Calculated properties

[PET-MAD-S 1.6 (machine-learned potential)] MgZr2Mo (space group P4/mmm): unit cell volume (4 atoms) = 84.34 Å³, volume per atom = 21.09 Å³
[r²SCAN] AsSTm2 (space group R-3m, No. 166): unit cell volume (hexagonal axes, Z = 3) = 258.8 Å³
[CHGNet 0.3.0+D3(BJ) (machine-learned potential)] InTe (space group R3m) (remark: doubtful: it relaxed to a cell whose proportions differ from the given one's by over 8%): unit cell volume (hexagonal axes) = 419.9 Å³, number of atoms in the cell = 12
[MACE-MPA-0 (machine-learned potential)] H3O3Y (space group P63, No. 173) (remark: doubtful): unit cell volume = 123.6 Å³, number of atoms in the cell = 14
[r2SCAN+rVV10] Ba2I2O (space group Ibam, No. 72): unit cell volume (20 atoms) = 708.8 Å³, volume per atom = 35.44 Å³
[r²SCAN] AgAlCuNi (space group Pmmm, No. 47): unit cell volume = 52.55 Å³, number of atoms in the cell = 4
[r2SCAN+rVV10] Bi2BrLiSr (space group P4/nmm, No. 129): unit cell volume (10 atoms) = 369.7 Å³
[r2SCAN+D3(BJ)-ATM+SOC] AlN5Sb4 (space group I-4m2, No. 119): unit cell volume (20 atoms) = 332.0 Å³
[revTPSS] AgSr2Zn (space group Fm-3m, No. 225): unit cell volume = 459.8 Å³, number of atoms in the cell = 16, volume per atom = 28.74 Å³
[r2SCAN+U] yttrium orthoferrite (YFeO3) (space group R3c, No. 161): unit cell volume (hexagonal axes) = 350.7 Å³, number of formula units Z = 6, volume per atom = 11.69 Å³
[PBE] AsCrNi6 (space group Fm-3m, No. 225): unit cell volume (32 atoms) = 365.4 Å³
[PET-OMat-S (machine-learned potential)] ZrS (space group P4/nmm): unit cell volume (Z = 2) = 72.33 Å³
[r2SCAN+D4] (CNCl)(CCl4) (space group P21/m): unit cell volume = 394.4 Å³, number of atoms in the cell = 16
[PBEsol] CuPt-ordered GaAlAs2 (space group R3m): unit cell volume (hexagonal axes) = 279.9 Å³, number of formula units Z = 3
[r²SCAN] GeO6Si2 (space group Cm, No. 8): unit cell volume = 682.6 Å³, number of atoms in the cell = 36
[r²SCAN] LaO6SbSn (space group P312, No. 149): unit cell volume = 128.7 Å³, number of atoms in the cell = 9
[PET-OMAD-S (machine-learned potential)] AsSiTa (space group P4/nmm, No. 129): unit cell volume (6 atoms) = 95.05 Å³
[rev-vdW-DF2] MnNiSe2 (space group R3m, No. 160): unit cell volume (hexagonal axes) = 235.3 Å³, number of atoms in the cell = 12
[PET-OMat-S (machine-learned potential)] La2Li2O10Ti3 (space group I4/mmm, No. 139): unit cell volume (34 atoms) = 401.3 Å³
[PET-OMAD-S (machine-learned potential)] TlBiS2 (space group R-3m): unit cell volume (hexagonal axes, Z = 3) = 312.6 Å³, volume per atom = 26.05 Å³
[PBEsol] SrCaO2 (space group I41/amd): unit cell volume = 244.9 Å³, number of formula units Z = 4
[PW91] KS2Y (space group R-3m, No. 166): unit cell volume (hexagonal axes) = 313.4 Å³, number of formula units Z = 3
[PBE] N4TaTiW2 (space group P3m1, No. 156): unit cell volume = 98.58 Å³, number of formula units Z = 1
[PBE] La2Ag4ZnGa (space group R-3m): unit cell volume (hexagonal axes, 24 atoms) = 549.1 Å³
[PBEsol] HgMgSe3TeZn2 (space group Cc, No. 9): unit cell volume = 839.1 Å³, number of formula units Z = 4, volume per atom = 26.22 Å³
[optB88-vdW] Se3TeW2 (space group P3m1, No. 156): unit cell volume (6 atoms) = 136.8 Å³
[LDA] PbSi4C7 (space group P-6): unit cell volume (12 atoms) = 159.7 Å³, volume per atom = 13.31 Å³
[r2SCAN+U] Ba3CuO9Ru2 (space group C2/m, No. 12): unit cell volume (30 atoms) = 393.0 Å³
[r2SCAN+rVV10] BaIn2Se4 (space group I422, No. 97): unit cell volume = 433.4 Å³, number of formula units Z = 2
[r²SCAN] cubic perovskite SRO (remark: doubtful): unit cell volume = 61.48 Å³, number of formula units Z = 1, volume per atom = 12.30 Å³
[HSE06] Ba7CaPb16 (space group Pm, No. 6): unit cell volume = 906.3 Å³, number of atoms in the cell = 24, volume per atom = 37.76 Å³
[PBE] FeLiMnNi (space group Pmmm, No. 47): unit cell volume = 48.69 Å³, number of atoms in the cell = 4